formula, symmetry, case, functional, remark, result
Mg4Pd5Y, No. 123, -, r2SCAN meta-GGA, -, atomic volume 17 A^3/atom
AlSi2Y2, No. 71, -, r2SCAN meta-GGA, -, ρ (I ∥ a) at 300 K 31 μΩ cm; ρ_b(300 K) 17 μΩ cm; c-axis resistivity at 300 K 41 μΩ cm
NiO8V3, No. 5, "neutral missing oxygen atom (site 1 of 4), supercell size: 24 atoms", GGA-PBEsol, -, average nearest-neighbor outward relaxation at the defect site -0.311 Å; maximum displacement of a host atom from its unrelaxed position 0.778 Å
AuCuSn8, No. 21, -, SevenNet-l3i5 (machine-learned potential), -, lowest zone-centre optic mode frequency (negative when imaginary) 28.53 1/cm
Al8CaCu4, No. 139, "neutral missing calcium atom, Ca-rich conditions", r2SCAN meta-GGA, -, formation energy 2.1 eV
quartz (O2Si), No. 154, complex of magnesium at the silicon position and aluminum at the silicon position, HSE06 hybrid DFT, the host may rearrange around Al_Si–Mg_Si(0), charge-state transition level (-1/0) referenced to the VBM 2.37 eV; charge-state transition level (-1/0) under the CBM 5.41 eV
K2O3Sn, No. 62, -, r2SCAN meta-GGA, -, elastic shear modulus 25 GPa; Young's modulus E 64 GPa
CoO8S2Tl, No. 12, -, HSE06 hybrid DFT, -, computed E_g^dir 2.31 eV; computed band gap including spin-orbit coupling 2.29 eV
GeNaO5P, No. 15, -, r2SCAN meta-GGA, -, energy above hull (E_hull) 0.0 meV atom⁻¹; cohesive energy E_c 5.01 eV atom⁻¹; ρ_calc 4.15 g/cc
K2NaP2Tl, No. 72, -, r2SCAN+rVV10, -, computed band-gap energy 1.0 eV
BaCuDy2O5, No. 62, -, r2SCAN meta-GGA, in its own antiferromagnetic order; 4f moments left out, magnetic moment 0.0 μB per atom
Li3Ni4O8, No. 12, -, r2SCAN+U, -, magnetic moment 0.1 μB per atom
AgSn2Se3, C2/m, C2/m order, MACE-MPA-0 (machine-learned potential), -, compression modulus 52 GPa
Br2PtTe, No. 2, -, r2SCAN+rVV10, -, elastic shear modulus 14.1 GPa; Young's modulus E 35.8 GPa; Poisson's ratio 0.27; ρ_calc 7.47 g/cc; bulk modulus B 20.7 GPa; universal anisotropy index A^U 3.4
Al2Ga2Hf3, No. 71, -, r2SCAN meta-GGA, -, ΔE_f -0.5 eV atom⁻¹
SrCu6P2, P4/mmm, -, r2SCAN meta-GGA, -, phonon cutoff frequency 337 1/cm; phonon band centre 169 1/cm; T_D derived from the average phonon frequency 324 K; largest phonon band gap 15 1/cm; zero-point energy (ZPE) 31.4 meV atom⁻¹; c_V(298 K) 0.395 J/g·K